Q: What does r2SCAN meta-GGA give for rhombohedral Hf4CN3 [No. 166]?
A: The lowest optical vibration at Γ is 91 cm⁻¹ and the highest vibration at Γ, without the longitudinal shift is 622 cm⁻¹.